Computed values

cubic elpasolite Cs2KYF6; DFT (r2SCAN); cell volume V 840.4 Å³; number of formula units Z 4; volume per atom 21.01 Å³
TiAu4 (space group I4/m, tetragonal); DFT (r2SCAN); unit cell volume (10 atoms) 169.9 Å³
TiTa2NbC4 (space group P4/mmm, tetragonal); DFT-PBEsol; unit cell volume 85.82 Å³; number of atoms in the cell 8; volume per atom 10.73 Å³
ZrTa4C5 (space group C2/m, monoclinic); PET-MAD-S 1.6 (machine-learned potential); conventional cell volume (20 atoms) 229.3 Å³
Ga3Al2Bi5 (space group I-4m2, tetragonal); optB88-vdW; unit cell volume (20 atoms) 667.3 Å³; volume per atom 33.37 Å³
Sc4AuSnN2 (space group P-6m2, hexagonal); DFT (r2SCAN); cell volume V 131.0 Å³; number of atoms in the cell 8
In6GaAsP2Sb4 (space group Cm, monoclinic); DFT-PBEsol; volume of the conventional unit cell (28 atoms) 836.2 Å³; volume per atom 29.87 Å³
body-centered cubic Na; DFT (r2SCAN); volume of the unit cell 75.34 Å³; number of atoms in the cell 2